{"formula": "Ca2LaYGa2O8", "sg": "P2_1/m", "xc": "r2SCAN", "modulus of rigidity (G) [GPa]": 51, "tensile modulus [GPa]": 135}